At the DFT-r2SCAN level, Mn3Ir (No. 59) shows a cell volume V (8 atoms) of 113.4 Å³ and a volume per atom of 14.18 Å³.

According to r²SCAN0, YCd4O(BO3)3 (No. 8) has a cell volume V (36 atoms) of 421.9 Å³ and a volume per atom of 11.72 Å³.

According to ADP (force field), Cr (Im-3m) has a cell volume V of 23.89 Å³, a number of atoms in the cell of 2 and a volume per atom of 11.94 Å³.

At the PET-OMat-S (machine-learned potential) level, TiSn3S7Se (No. 160) shows a cell volume V (hexagonal axes) of 858.9 Å³ and a number of formula units Z of 3.

According to DFT-HSE06, BaSr2CaSe4 (Cmmm) has a cell volume V of 495.6 Å³, a number of formula units Z of 2 and a volume per atom of 30.98 Å³.

According to Tersoff (force field), Si3C (No. 160) has a cell volume V (hexagonal axes) of 173.5 Å³ and a number of atoms in the cell of 12.

At the r²SCAN+rVV10 level, TiSn2As4 (No. 164) shows a cell volume V (Z = 1) of 173.7 Å³.

At the DFT-HSE06 level, HfPtPdCu (I-4m2) shows a cell volume V of 123.6 Å³ and a number of formula units Z of 2.

According to DFT-r2SCAN, Ti2SnO5 (No. 55) has a cell volume V (Z = 4) of 396.8 Å³.

According to DFT-PBEsol, KSr3Ge4 (Pmm2) has a cell volume V of 228.8 Å³, a number of formula units Z of 1 and a volume per atom of 28.60 Å³.

At the DFT-PBEsol level, TaNbAs4 (No. 8) shows a cell volume V of 212.1 Å³ and a number of formula units Z of 2.

According to SevenNet-l3i5 (machine-learned potential), Sr2PtNiO6 (No. 148) has a cell volume V (hexagonal axes) of 383.9 Å³, a number of atoms in the cell of 30 and a volume per atom of 12.80 Å³.

According to DFT-r2SCAN, Mg2ZrCu (No. 139) has a cell volume V (Z = 4) of 305.4 Å³.

At the DFT-r2SCAN level, ErCo3Ga2 (P6/mmm) shows a cell volume V (Z = 3) of 261.9 Å³.

At the DFT-r2SCAN level, AlF3 (No. 191) shows a cell volume V (24 atoms) of 283.7 Å³.

At the LDA+U level, Eu3InO (No. 221) shows a cell volume V of 123.2 Å³ and a number of atoms in the cell of 5.